Simulation summary

According to r2SCAN+rVV10, PuSn2I6 (C2/m) has an unsigned on-site spin magnetic moment (Pu, w/ SOC) of 5.35 μB and a spin contribution to the total magnetic moment with SOC of 5.82 μB per formula unit.

At the r2SCAN meta-GGA level, NiPd2Pt2 (I4/mmm) shows an unsigned on-site spin magnetic moment (Ni, w/ SOC) of 1.06 μB, an unsigned on-site spin magnetic moment (Pd, w/ SOC) of 0.24 μB, an unsigned on-site spin magnetic moment (Pt, w/ SOC) of 0.36 μB and a spin contribution to the total magnetic moment with SOC of 2.15 μB per formula unit.